First-principles data

Formula  Space group  Case  Method  Remark  Transition level above valence band (+3/+1) [eV]  Transition level below conduction band (+3/+1) [eV]  Transition level above valence band (+1/-1) [eV]  Transition level below conduction band (+1/-1) [eV]
ordered InAs0.5P0.5  P-4m2  phosphorus vacancy defect (Vac_P)  DD-RSH-CAM  further charges may be stable  0.13  0.80  0.88  0.05